SG4 gives Ga₅AlP₆ (space group P3m1, no. 156) a computed band gap of 1.42 eV.

r2SCAN gives Rb4RuO4 (space group C2/m) (+3.38% shear strain between [100] and [010]) a lowest optical phonon at the zone centre (negative if imaginary) of 73.66 cm⁻¹.

r2SCAN+rVV10 shifted to the HSE06 gap gives Rb₄SrU₃S₁₂ (space group Im-3m, no. 229) a direct absorption at 589 nm of 33 per μm and an efficiency of an ideal solar cell 0.5 μm thick by direct absorption of 32.6 %.

vdW-DF-cx gives Na₂CdGe₂S₆ (space group Cc, no. 9) a lattice constant a of 7.284 Å, a lattice constant b of 12.685 Å, a lattice constant c of 11.559 Å and a cell angle β of 98.96 degrees.

Experiment gives ZnFe2(AsO4)2(OH)2 (phase not stated) a refractive index of 1.94 (at 589 nm, only one index listed). r2SCAN+U shifted to the HSE06 gap gives ZnFe2(AsO4)2(OH)2 (space group P21/c) a refractive index at 589 nm (along b) of 1.89, a refractive index at 589 nm (at 5° from a) of 1.92 and a refractive index at 589 nm (nearly perpendicular to the ab plane) of 1.95.

HSE06 predicts that Sc₃Pd₂Pt (space group P4/mmm, no. 123) has a computed band gap of 0.00 eV.

r2SCAN predicts that CaAg₂Au (space group P2₁/c, no. 14) has a states at Fermi level with spin-orbit coupling of 0.32 per eV per atom.

r2SCAN gives TiNiAl (space group Amm2, no. 38) a states at the Fermi level per eV per atom of its element (Ti 3d) of 1.08, a states at the Fermi level per eV per atom of its element (Ni 3d) of 0.48 and a states at the Fermi level per eV per atom of its element (Al 3p) of 0.23.

r2SCAN+rVV10 predicts that AgSbSe2 (space group Pnma) has a band centre from the valence band top (filled shells, Se 4p) of -2.72 eV.

PET-OMat-S (machine-learned potential) predicts that La2Cu2Sn (space group Immm) has a volume of 23.9 Å³ per atom.

r2SCAN+rVV10 gives KNa₂TlI₄ (space group P2/m, no. 10) a band centre from the valence band top (filled shells, I 5p) of -1.38 eV.

revM11 predicts that ordered Mg₀.₂Cd₀.₄Hg₀.₄Se (space group I-4m2, no. 119) (remark: doubtful: the k-mesh, or the interpolation on it, may be too coarse) has a computed smallest direct gap of 6.204 eV.